Simulation summary

r2SCAN predicts that V2CSb in P63/mmc has a real relative permittivity (n² − k²) at 633 nm of -4.5 and an ε_2 at 633 nm of 19.

r2SCAN predicts that Heusler ScPt₂In has a bulk modulus of 158 GPa.

r²SCAN shifted to the HSE06 gap gives Dy2Mo3O10(SeO3)2·H2O in P21/m (remark: 4f levels left out) a theoretical offset of the absorption onset above the band gap of 0.99 eV, a threshold energy for direct absorption of 10 per micrometer of 4.21 eV, a direct optical absorption coefficient α at λ = 589 nm of 0.00 per μm and an ideal solar cell efficiency for a 0.5 μm thick absorber with direct absorption only of 1.8 %.

r²SCAN+rVV10 gives Sr₅Sn₂P₆ in #55 (at 300 K) an a-axis lattice thermal conductivity of a single 100 nm grain of 1.5 W/(m·K), an intragrain lattice thermal conductivity along b for a grain size of 100 nm of 1.5 W/(m·K) and a κ_L along c in a single 100 nm grain of 3.4 W/(m·K).

PBEsol with spin–orbit coupling predicts that Sr2PdPt2 in Immm has a total e–ph coupling constant of 0.21, a percentage of the electron-phonon coupling constant λ from the three lowest branches of 36 %, a superconducting critical temperature T_c of 0.00 K, an anisotropic superconducting transition temperature of 0.00 K, an electronic specific heat coefficient γ including electron-phonon enhancement of 5.4 mJ/(K² mol of formula units) and a spin-summed density of states at the Fermi energy of 0.38 per eV per atom.

HSE06 with spin–orbit coupling predicts that free carriers (electrons) in rock-salt germanium telluride has a thermopower S with 1e+18 carriers/cm³ at 600 K of -59 μV/K, a thermopower S with 1e+19 carriers/cm³ at 600 K of -355 μV/K, a thermopower S with 1e+20 carriers/cm³ at 600 K of -218 μV/K and a thermopower S with 1e+21 carriers/cm³ at 600 K of -109 μV/K.

r2SCAN gives Cd₂PaVO₆ in #146 a m*_DOS (electrons) of 0.53 m0, an electron effective density of states (Nc) at room temperature of 9.7e+18 cm⁻³, a gap to the next-higher conduction band in the same spin channel of 0.22 eV, an E_CBM(opposite spin) − E_CBM of 0.14 eV, a valence-band hole effective mass of 3.7 m0 and a valence band DOS mass of 4.7 m0.

r²SCAN+U predicts that CaMn₂O₄ in #62 has an average Bader volume of Ca of 10.7 Å^3, an average Bader volume of Mn of 8.0 Å^3 and an average Bader volume of O of 12.0 Å^3.

r²SCAN+rVV10 gives RbTlGa₂Cl₈ in #148 a volume of 29.1 Å^3/atom.

rVV10 predicts that a sheet of LaBrI2 in Cmcm (1 layer) has a cleaving energy of 0.27 J/m².

HSE06 predicts that NaScP2S6 in Fdd2 has a theoretical E_gap of 3.76 eV.

PBEsol predicts that YB₂C₄ in #63 has a formation energy from the elements of -0.26 eV per atom.

r²SCAN+rVV10 predicts that In5Bi3 in I4/mcm has a volume of 28.2 Å^3/atom.

r2SCAN predicts that scandium(III) sulfide in #148 (at 1 GPa) has a volume of 21.4 Å^3/atom.

r²SCAN with spin–orbit coupling predicts that TiVN₂ in #123 has an orbital moment per V atom (M ∥ a) of -0.019 Bohr magnetons.

r2SCAN predicts that Ti₃Ni₂Al in #26 has an electric field gradient V_zz at Al of 1.12 ×10²¹ V/m², an asymmetry parameter of the electric field gradient at Al of 0.36, a magnitude of e²qQ/h at the Al site of 3.96 MHz and a highest Al NQR frequency of 1.16 MHz.

r²SCAN+rVV10 gives cesium tetrathiotungstate in #62 a square root of the a-axis mean-square displacement of S at 298 K of 0.162 Å, a √⟨u_b²⟩ of S at 298 K of 0.164 Å and an rms thermal displacement of S atoms parallel to c at 298 K of 0.175 Å.

r²SCAN+rVV10 with HSE06 band edges predicts that Te on Sb's site in Sr4SbAsO in I4mm (in the growth that favours it most) (remark: further charges may be stable) has a ΔE_f(q = +1) with the Fermi energy at the VBM of -1.21 eV and a ΔE_f(q = 0) with the Fermi energy at the VBM of 0.52 eV.

r2SCAN gives TbCoC in #131 a D(E_F) of 0.23 per eV per atom.

anisotropic Eliashberg theory in r²SCAN gives Sc3MgZr4VTc15 in P3m1 (spin-orbit: if heavy) an anisotropic Eliashberg T_c (r2SCAN, with any spin-orbit correction) of 10.0 K.

r2SCAN predicts that erbium monosilicate in #14 has an elastic tensor component C11 of 245 GPa, an elastic tensor component C12 of 126 GPa, an elastic tensor component C13 of 63.4 GPa, an elastic tensor component C22 of 276 GPa, an elastic tensor component C23 of 122 GPa and an elastic tensor component C33 of 244 GPa.

r2SCAN gives Na₂ScInS₄ in #10 a m*_DOS (electrons) of 0.68 m0, an electron effective density of states (Nc) at room temperature of 1.4e+19 cm⁻³, an energy difference between the first and second conduction bands of 1.06 eV, a valence-band hole effective mass of 1.0 m0, a valence band DOS mass of 3.7 m0 and a N_v at room temperature of 1.8e+20 cm⁻³.

r²SCAN with spin–orbit coupling predicts that RbSrBrCl₂ in #127 has a VB spin splitting of 0.00 meV, a VB spin-splitting coefficient α of 0.00 eV Å, a conduction-band spin splitting of 0.00 meV and a coefficient α of the linear-in-k spin splitting in the conduction band of 0.00 eV Å.

r2SCAN gives a neutral vacancy on the Nb sublattice (site 1 of 3) in Nb₅C₂ in #2 (28-atom cell, C-rich) a ΔE_f of 3.42 eV.